Simulation summary

Crystal & Symmetry & Functional & Remark & Result \\
\hline
monoclinic NO2ClF4 & C2/m & r²SCAN+D4 & - & total magnetic moment 0.00 μB/formula unit \\
monoclinic Cu2PO4F & C2/c & r²SCAN & - & magnetic moment 0.00 μB/formula unit \\
monoclinic Al2Be7S10 & C2 & r²SCAN & - & magnetic moment 0.00 μB per formula unit \\
monoclinic Gd3C2Cl3 & P2_1/m & GGA-PBE & - & total spin moment 0.00 μB per formula unit \\
rhombohedral Ag3K3As2 & R-3m & GGA-PBE & - & total magnetic moment 0.00 μB per formula unit \\
orthorhombic Co2MnGe & Cmmm & r²SCAN & another spin order may be lower & total magnetic moment 5.0 μB/formula unit \\
monoclinic Na5H5O4 & Cm & r²SCAN & - & total spin moment 0.00 μB per formula unit \\
cubic MnTe2 & Fd-3m & GGA-PBE & - & magnetic moment 2.99 μB/formula unit \\
FeNb2S6 & P63/mcm & r²SCAN+rVV10 & - & magnetic moment per formula unit 0.00 μB \\
rhombohedral Ba2AsI & R-3m & r²SCAN+rVV10 & - & net magnetic moment 0.00 μB/formula unit \\
G-phase Co16Hf6Ge7 & - & r²SCAN & - & net moment per formula unit 0.00 μB \\
orthorhombic Ni5Fe & Cmmm & r²SCAN-L & - & magnetic moment 6.13 μB/formula unit \\
orthorhombic LuAsO4 & Cmcm & GGA-PBE & - & magnetic moment 0.00 μB/formula unit \\
monoclinic Sn15Rh8Nd5 & Pm & r²SCAN & 4f moments left out & magnetic moment 0.00 μB per formula unit \\
monoclinic Pt7Sc3Si4 & C2/m & r²SCAN & - & magnetic moment 0.00 μB/formula unit \\
α-FeSO4 & Cmcm & r²SCAN+U & - & net magnetic moment 0.00 μB per formula unit \\
Ba2SnPoO6 & Fm-3m & HSE & - & M_tot 0.00 μB per formula unit \\
hexagonal W3Zn2O8 & P6_3mc & r²SCAN & - & net moment 0.00 μB/formula unit \\
tetragonal MnSrF4 & I4/mcm & GGA-PBE & other calculations of this phase find no net moment & total magnetic moment 5.00 μB/formula unit \\
tetragonal PtCo4Si5 & P4/m & HSE & another spin order may be lower & total magnetic moment 3.42 μB per formula unit \\
monoclinic Sn4ZnNa2Ge & Cc & r²SCAN & - & net magnetic moment 0.00 μB/formula unit \\
Li7Lu2Ir3 & P4/mmm & GGA-PBEsol & - & magnetic moment per formula unit 0.00 μB \\
triclinic CoSb2F12 & P-1 & HSE & other calculations of this phase find no net moment & total magnetic moment per formula unit 3.0 μB \\
tetragonal RhAg & P4/mmm & GGA-PBEsol & another spin order may be lower & magnetic moment 0.61 μB per formula unit \\
tetragonal CuNi4Pt5 & P4/mmm & r²SCAN+rVV10 & another spin order may be lower & total magnetic moment 5.46 μB/formula unit \\
RePt3S6Se2 & P2/m & r²SCAN+rVV10 & another spin order may be lower & total magnetic moment per formula unit 2.39 μB \\
trigonal WVCrO6 & P-31c & GGA-PBE & - & magnetic moment 5.00 μB/formula unit \\
trigonal Sn6Cu3Ag2Fe & P3m1 & rSCAN & another spin order may be lower & net moment per formula unit 2.50 μB \\
Y5Ir2O12 & C2/m & HSE & doubtful: the cell isn't fully relaxed; other calculations of this phase find no net moment & total spin moment 3.00 μB per formula unit \\
ZrTe5 & Cmcm & GGA-PBE & - & net moment per formula unit 0.00 μB \\
ZnAl2SnO6 & C2/m & r²SCAN+rVV10 & - & magnetic moment 0.00 μB per formula unit \\
orthorhombic CuRb2Sb & Cmcm & r²SCAN+rVV10 & - & magnetic moment per formula unit 0.00 μB \\